DFT results

MgZnHfO4 (#74), 600 K by r²SCAN → a-axis κph within one 100 nm crystallite 3.4 W/m·K, κL ∥ b (within one 100 nm grain) 4.5 W/m·K, lattice contribution to the thermal conductivity along c within one grain of size 100 nm 2.9 W/m·K
Mn2Pd3O8 (C2/m), at 300 K by r²SCAN+U → a-axis κph within one 100 nm crystallite 4.9 W/m·K, κL ∥ b (within one 100 nm grain) 10 W/m·K, lattice contribution to the thermal conductivity along c within one grain of size 100 nm 11 W/m·K